Computed values

Formula, Space group, Method, Remark, Formation energy per atom [eV/atom]
triclinic Al7C3Ce4Mo4, #2, r²SCAN, -, -0.43
tetragonal FeMn2Pt, #123, r²SCAN, -, -0.34
Zr2ZnGa2, C2/m, r²SCAN, -, -0.60
monoclinic AgAuK2S2, #12, PBEsol, -, -0.66
cubic In2PdRh, #225, LAK, doubtful: it includes the strain energy of another functional's geometry, -0.45
LaCuSnSe3, Cmcm, r2SCAN+rVV10, -, -1.11
tetragonal Ba2Bi3InLi4, #115, r2SCAN+rVV10, -, -0.76
tetragonal In2O6Sr3, #139, TM, -, -2.31